First-principles data

When Cl$_{6}$HfNi [P$\bar{3}$1c] is calculated with r2SCAN+U+rVV10, the heat capacity C$_{v}$ at 50 K is 57.6 J/(mol K), the heat capacity C$_{v}$ at 100 K is 119.2 J/(mol K), the heat capacity C$_{v}$ at 200 K is 169.6 J/(mol K), the heat capacity C$_{v}$ at 298 K is 184.8 J/(mol K), the heat capacity C$_{v}$ at 600 K is 196.0 J/(mol K) and the heat capacity C$_{v}$ at 1000 K is 198.4 J/(mol K).

We ran r2SCAN+rVV10 on CuKS [Pnma] and found that its heat capacity C$_{v}$ at 50 K is 29.4 J/(mol K), its heat capacity C$_{v}$ at 100 K is 49.8 J/(mol K), its heat capacity C$_{v}$ at 200 K is 64.8 J/(mol K), its heat capacity C$_{v}$ at 298 K is 69.6 J/(mol K), its heat capacity C$_{v}$ at 600 K is 73.5 J/(mol K) and its heat capacity C$_{v}$ at 1000 K is 74.4 J/(mol K).